First-principles data

## Hf6NNi2 [C2/m]
r2SCAN results
colour CIELAB (L*): 77
colour CIELAB (a*): 1
colour CIELAB (b*): 5
colour CIELAB (C*): 5

## Ag2GaSe4Te [P1]
r2SCAN+rVV10 results
colour CIELAB (L*): 67
colour CIELAB (a*): -4
colour CIELAB (b*): 1
colour CIELAB (C*): 4

## GaNSiY4 [Cmcm]
r2SCAN results
colour CIELAB (L*): 71
colour CIELAB (a*): 5
colour CIELAB (b*): 5
colour CIELAB (C*): 7

## ZnGa2Sn [Cmcm]
r2SCAN results
colour CIELAB (L*): 94
colour CIELAB (a*): 0.00
colour CIELAB (b*): -1
colour CIELAB (C*): 1

## Ba3Nb4O12 [Im-3m]
r2SCAN results
colour CIELAB (L*): 22
colour CIELAB (a*): -5
colour CIELAB (b*): -23
colour CIELAB (C*): 23

## Hf2Ir3Zr [Cmmm]
r2SCAN results
colour CIELAB (L*): 75
colour CIELAB (a*): 5
colour CIELAB (b*): 8
colour CIELAB (C*): 9

## Ge2Ir2Th [P4/nmm]
r2SCAN results
colour CIELAB (L*): 73
colour CIELAB (a*): 3
colour CIELAB (b*): -3
colour CIELAB (C*): 4

## Ag4CaIn4 [I4/m]
r2SCAN results
colour CIELAB (L*): 89
colour CIELAB (a*): -3
colour CIELAB (b*): -1
colour CIELAB (C*): 3